DFT results

We ran Boltzmann equation in the hybrid HSE06 on CaCd4O5 [P-6m2] and found that its κ_L,max/κ_L,min at 300 K (HSE06, BTE) is 1.53, its HSE06-BTE phonon thermal conductivity at 300 K, minimised over all directions is 9.24 W/m-K, its mean relative phonon linewidth at 300 K (BTE, HSE06) is 3.38 % and its HSE06 lattice thermal conductivity κ_lat at 300 K, averaged over x, y and z is 10.9 W/m-K.